Computed values

With PET-MAD-S 1.6 (machine-learned potential), we obtain for GeSe (space group P63mc, No. 186) (remark: doubtful: it includes the strain energy of another functional's geometry) an energy relative to the Pmma structure of 229.2 meV/atom.